Simulation summary

* hexagonal Sc$_3$Zr$_2$Bi$_3$ [P6$_3$/mcm]: r²SCAN+rVV10 bulk modulus 86 GPa
* orthorhombic Fe$_3$Co$_2$Pt$_3$ [Immm]: DFT (r2SCAN) bulk modulus 211 GPa
* cubic FeIrAl$_2$ [Fm$\bar{3}$m]: DFT (r2SCAN) states at the Fermi level per eV per atom of its element (Fe 3d) 1.55, states at the Fermi level per eV per atom of its element (Ir 5d) 0.36, states at the Fermi level per eV per atom of its element (Al 3p) 0.12
* orthorhombic Sr$_2$ScGaS$_5$ [Cmc2$_1$], antisite gallium on the scandium sublattice (GaSc): r²SCAN with HSE06 band edges unpaired electrons (charge +2) 0.00, unpaired electrons (charge +1) 1, unpaired electrons (charge 0) 0.00, unpaired electrons (charge -1) 1, unpaired electrons (charge -2) 0.00